Task: estimate the DFT-r2SCAN result for SrCaCoN2 [C2/m, no. 12].
Answer: number of electrons in occupied 3d states per Co atom 7.4, barycentre of the filled part of the Co 3d band referenced to the valence band edge E_v -2.74 eV, number of electrons in occupied 2p states per N atom 4.6 and barycentre of the filled part of the N 2p band referenced to the valence band edge E_v -3.12 eV

Task: estimate the r2SCAN+rVV10 result for Cs3TlCa2Br9 [P-3m1].
Answer: number of electrons in occupied 5p states per Cs atom 6.0, barycentre of the filled part of the Cs 5p band referenced to the valence band edge E_v -7.85 eV, number of electrons in occupied 6s states per Tl atom 1.5, barycentre of the filled part of the Tl 6s band referenced to the valence band edge E_v -4.77 eV, number of electrons in occupied 6p states per Tl atom 1.2 and number of electrons in occupied 4p states per Br atom 5.7

Q: What does DFT-r2SCAN give for Tb4Si2O7S3 [I4_1/amd, no. 141]?
A: The number of electrons in occupied 3p states per S atom is 4.8 and the barycentre of the filled part of the S 3p band referenced to the valence band edge E_v is -1.65 eV.

Q: What does DFT-r2SCAN give for half-Heusler ZrRuSb?
A: The number of electrons in occupied 5p states per Sb atom is 3.5 and the antimony 5p band centre (filled states only, Fermi level at zero) is -3.17 eV.

Q: What does r2SCAN+rVV10 give for cubic perovskite CsCdBr3 [Pm-3m, no. 221]?
A: The number of electrons in occupied 5p states per Cs atom is 6.0, the barycentre of the filled part of the Cs 5p band referenced to the valence band edge E_v is -6.47 eV, the number of electrons in occupied 4d states per Cd atom is 10, the barycentre of the filled part of the Cd 4d band referenced to the valence band edge E_v is -7.29 eV, the number of electrons in occupied 4p states per Br atom is 5.7 and the barycentre of the filled part of the Br 4p band referenced to the valence band edge E_v is -1.17 eV.

Task: estimate the DFT-r2SCAN result for ScGaGe2 [I4/mmm, no. 139].
Answer: number of electrons in occupied 4s states per Ge atom 1.4, germanium 4s band centre (filled states only, Fermi level at zero) -8.44 eV, number of electrons in occupied 4p states per Ge atom 2.7 and germanium 4p band centre (filled states only, Fermi level at zero) -3.82 eV

Q: What does DFT-r2SCAN give for ScMn11B [P1, no. 1]?
A: The number of electrons in occupied 3d states per Sc atom is 1.9, the scandium 3d band centre (filled states only, Fermi level at zero) is -1.86 eV, the number of electrons in occupied 3d states per Mn atom is 5.6, the manganese 3d band centre (filled states only, Fermi level at zero) is -3.20 eV, the number of electrons in occupied 2p states per B atom is 3.1 and the boron 2p band centre (filled states only, Fermi level at zero) is -3.41 eV.

Q: What does DFT-r2SCAN give for Ce2PmSm3N6 [C2/m, no. 12]?
A: The number of electrons in occupied 5d states per Sm atom is 1.5, the samarium 5d band centre (filled states only, Fermi level at zero) is -2.80 eV, the number of electrons in occupied 2p states per N atom is 4.0 and the nitrogen 2p band centre (filled states only, Fermi level at zero) is -2.76 eV.

Task: estimate the r2SCAN+rVV10 result for C2H9B7Sb2 [Pna21].
Answer: number of electrons in occupied 5p states per Sb atom 2.7, barycentre of the filled part of the Sb 5p band referenced to the valence band edge E_v -2.58 eV, number of electrons in occupied 1s states per H atom 0.9 and barycentre of the filled part of the H 1s band referenced to the valence band edge E_v -4.71 eV

Q: What does DFT-r2SCAN give for MoPd5Ag2 [I4/mmm, no. 139]?
A: The number of electrons in occupied 4d states per Mo atom is 5.0, the molybdenum 4d band centre (filled states only, Fermi level at zero) is -2.99 eV, the number of electrons in occupied 4d states per Pd atom is 9.3, the palladium 4d band centre (filled states only, Fermi level at zero) is -3.05 eV, the number of electrons in occupied 4d states per Ag atom is 9.9 and the silver 4d band centre (filled states only, Fermi level at zero) is -4.47 eV.

Q: What does r2SCAN+rVV10 give for In2Ge3Br8 [C2/m]?
A: The number of electrons in occupied 4p states per Br atom is 5.3 and the barycentre of the filled part of the Br 4p band referenced to the valence band edge E_v is -2.95 eV.

Task: estimate the DFT-r2SCAN result for Ti3GeO8 [C222].
Answer: number of electrons in occupied 2p states per O atom 4.9 and barycentre of the filled part of the O 2p band referenced to the valence band edge E_v -2.40 eV

Task: estimate the r2SCAN+rVV10 result for Cs4ZnP2 [R-3m, no. 166].
Answer: number of electrons in occupied 5p states per Cs atom 6.0, barycentre of the filled part of the Cs 5p band referenced to the valence band edge E_v -9.54 eV, number of electrons in occupied 3d states per Zn atom 9.9, barycentre of the filled part of the Zn 3d band referenced to the valence band edge E_v -6.71 eV, number of electrons in occupied 3p states per P atom 4.7 and barycentre of the filled part of the P 3p band referenced to the valence band edge E_v -0.87 eV

Task: estimate the r2SCAN+rVV10 result for C10H18N4O4S3 [P-1, no. 2].
Answer: number of electrons in occupied 2p states per N atom 3.2, barycentre of the filled part of the N 2p band referenced to the valence band edge E_v -4.20 eV, number of electrons in occupied 3p states per S atom 3.8 and barycentre of the filled part of the S 3p band referenced to the valence band edge E_v -2.80 eV

Q: What does DFT-r2SCAN give for Mg3AuGa3Ge2 [P-62m, no. 189]?
A: The number of electrons in occupied 5d states per Au atom is 9.5, the gold 5d band centre (filled states only, Fermi level at zero) is -6.00 eV, the number of electrons in occupied 4s states per Ga atom is 1.3, the gallium 4s band centre (filled states only, Fermi level at zero) is -6.80 eV, the number of electrons in occupied 4p states per Ga atom is 2.5 and the gallium 4p band centre (filled states only, Fermi level at zero) is -4.34 eV.

Q: What does r2SCAN+rVV10 give for VAsTe4 [C2/m]?
A: The number of electrons in occupied 3d states per V atom is 3.9, the vanadium 3d band centre (filled states only, Fermi level at zero) is -1.52 eV, the number of electrons in occupied 4s states per As atom is 1.8, the arsenic 4s band centre (filled states only, Fermi level at zero) is -10.97 eV, the number of electrons in occupied 4p states per As atom is 3.1 and the arsenic 4p band centre (filled states only, Fermi level at zero) is -4.45 eV.

Task: estimate the DFT-r2SCAN result for FeGa2Al6 [P-62m, no. 189].
Answer: number of electrons in occupied 3p states per Al atom 2.0 and aluminum 3p band centre (filled states only, Fermi level at zero) -4.49 eV

Task: estimate the r2SCAN+rVV10 result for Cs2Au2GeS4 [Fddd, no. 70].
Answer: number of electrons in occupied 4p states per Ge atom 2.2, number of electrons in occupied 3p states per S atom 4.8 and barycentre of the filled part of the S 3p band referenced to the valence band edge E_v -2.15 eV

Task: estimate the r2SCAN+rVV10 result for Sb4Te2Se [R-3m, no. 166].
Answer: number of electrons in occupied 5s states per Sb atom 1.9, antimony 5s band centre (filled states only, Fermi level at zero) -9.43 eV, number of electrons in occupied 5p states per Sb atom 2.9, antimony 5p band centre (filled states only, Fermi level at zero) -3.92 eV, number of electrons in occupied 5s states per Te atom 1.9 and tellurium 5s band centre (filled states only, Fermi level at zero) -11.79 eV

Q: What does DFT-r2SCAN give for Sc2Fe3Si [P6_3/mmc, no. 194]?
A: The number of electrons in occupied 3d states per Sc atom is 2.0, the scandium 3d band centre (filled states only, Fermi level at zero) is -1.82 eV, the number of electrons in occupied 3d states per Fe atom is 6.8, the iron 3d band centre (filled states only, Fermi level at zero) is -2.28 eV, the number of electrons in occupied 3p states per Si atom is 3.4 and the silicon 3p band centre (filled states only, Fermi level at zero) is -3.47 eV.

Q: What does DFT-r2SCAN give for Y3Pt2Au [Cmmm, no. 65]?
A: The number of electrons in occupied 4d states per Y atom is 2.1, the yttrium 4d band centre (filled states only, Fermi level at zero) is -2.90 eV, the number of electrons in occupied 5d states per Pt atom is 9.0, the platinum 5d band centre (filled states only, Fermi level at zero) is -3.43 eV, the number of electrons in occupied 5d states per Au atom is 9.6 and the gold 5d band centre (filled states only, Fermi level at zero) is -5.21 eV.

Q: What does r2SCAN+rVV10 give for AgMg2AlSe4 [I-42m, no. 121]?
A: The number of electrons in occupied 4d states per Ag atom is 9.9, the barycentre of the filled part of the Ag 4d band referenced to the valence band edge E_v is -2.58 eV, the number of electrons in occupied 3p states per Al atom is 1.7, the number of electrons in occupied 4p states per Se atom is 5.1 and the barycentre of the filled part of the Se 4p band referenced to the valence band edge E_v is -2.23 eV.

Task: estimate the r2SCAN+rVV10 result for RaThSb2 [R-3m, no. 166].
Answer: number of electrons in occupied 6d states per Th atom 2.5, number of electrons in occupied 5f states per Th atom 0.5, barycentre of the filled part of the Th 5f band referenced to the valence band edge E_v -0.85 eV, number of electrons in occupied 5s states per Sb atom 1.6, barycentre of the filled part of the Sb 5s band referenced to the valence band edge E_v -8.20 eV and number of electrons in occupied 5p states per Sb atom 4.2

Q: What does DFT-r2SCAN give for Ba2SrAg3 [P4/mmm]?
A: The number of electrons in occupied 5p states per Ba atom is 6.0, the barium 5p band centre (filled states only, Fermi level at zero) is -14.39 eV, the number of electrons in occupied 4d states per Ag atom is 9.9 and the silver 4d band centre (filled states only, Fermi level at zero) is -4.89 eV.

Task: estimate the r2SCAN+U result for Cs2BaPu3O12 [P-1, no. 2].
Answer: number of electrons in occupied 5f states per Pu atom 4.8, barycentre of the filled part of the Pu 5f band referenced to the valence band edge E_v -2.01 eV, number of electrons in occupied 2p states per O atom 4.5 and barycentre of the filled part of the O 2p band referenced to the valence band edge E_v -2.40 eV

Q: What does DFT-r2SCAN give for Ca3Ga2Ge3 [Cmcm, no. 63]?
A: The number of electrons in occupied 4p states per Ge atom is 3.3 and the germanium 4p band centre (filled states only, Fermi level at zero) is -2.78 eV.

Q: What does DFT-r2SCAN give for Sr2Ru2P2N [C2/m, no. 12]?
A: The number of electrons in occupied 4d states per Ru atom is 7.3, the ruthenium 4d band centre (filled states only, Fermi level at zero) is -3.46 eV, the number of electrons in occupied 3p states per P atom is 3.9, the phosphorus 3p band centre (filled states only, Fermi level at zero) is -4.15 eV, the number of electrons in occupied 2p states per N atom is 4.2 and the nitrogen 2p band centre (filled states only, Fermi level at zero) is -5.03 eV.

Task: estimate the DFT-r2SCAN result for Ni2ZrSb [P63/mmc].
Answer: number of electrons in occupied 5p states per Sb atom 3.7 and antimony 5p band centre (filled states only, Fermi level at zero) -4.37 eV

Q: What does DFT-r2SCAN give for Ba2SrTaO6 [P2_1/c, no. 14]?
A: The number of electrons in occupied 5p states per Ba atom is 5.9, the barium 5p band centre (filled states only, Fermi level at zero) is -10.56 eV, the number of electrons in occupied 5d states per Ta atom is 2.4, the tantalum 5d band centre (filled states only, Fermi level at zero) is -2.96 eV, the number of electrons in occupied 2p states per O atom is 5.1 and the oxygen 2p band centre (filled states only, Fermi level at zero) is -1.54 eV.

Q: What does DFT-r2SCAN give for Ca3ScRh8 [R3m]?
A: The number of electrons in occupied 3d states per Sc atom is 1.7, the scandium 3d band centre (filled states only, Fermi level at zero) is -2.04 eV, the number of electrons in occupied 4d states per Rh atom is 8.4 and the rhodium 4d band centre (filled states only, Fermi level at zero) is -2.31 eV.

Q: What does DFT-r2SCAN give for YPtGeSi [Cmcm, no. 63]?
A: The number of electrons in occupied 4d states per Y atom is 2.1, the yttrium 4d band centre (filled states only, Fermi level at zero) is -2.86 eV, the number of electrons in occupied 5d states per Pt atom is 8.9, the platinum 5d band centre (filled states only, Fermi level at zero) is -4.91 eV, the number of electrons in occupied 4s states per Ge atom is 1.4 and the germanium 4s band centre (filled states only, Fermi level at zero) is -9.24 eV.

Task: estimate the DFT-r2SCAN result for U2MnCo3Si4 [P-4m2].
Answer: number of electrons in occupied 3d states per Co atom 8.0, cobalt 3d band centre (filled states only, Fermi level at zero) -1.88 eV, number of electrons in occupied 3p states per Si atom 2.8 and silicon 3p band centre (filled states only, Fermi level at zero) -3.43 eV